Simulation summary

Calculations on hexagonal Ni6ZrGe3Si3 [#187] with PET-OMat-S (machine-learned potential) yield a conventional cell volume (Z = 1) of 169.0 Å³.
With r²SCAN, we obtain for Ga2AlP3 [P63mc] a conventional cell volume of 244.3 Å³ and a number of formula units Z of 2.
With r²SCAN, we obtain for cubic Be4RuMn [#216] a volume of the unit cell of 224.4 Å³ and a number of atoms in the cell of 24.
With r²SCAN, we obtain for orthorhombic CoPTe [#31] a conventional cell volume (Z = 2) of 102.3 Å³.
Calculations on orthorhombic HfSi [#65] with PW91 yield a unit cell volume (Z = 2) of 71.58 Å³.
With r2SCAN+U, we obtain for triclinic Ti6BaO12 [#2] a unit cell volume of 462.5 Å³ and a number of atoms in the cell of 38.
With r²SCAN, we obtain for monoclinic CoNbHfSi2 [#12] a cell volume V (Z = 4) of 294.1 Å³.
With r²SCAN, we obtain for RbMn2CuAs2 [I4/mmm] a volume of the unit cell (Z = 2) of 283.0 Å³.